First-principles data

* wurtzite-stannite Cu2ZnGeS4 in Pmn21: r2SCAN unit cell volume (Z = 2) 296.4 Å³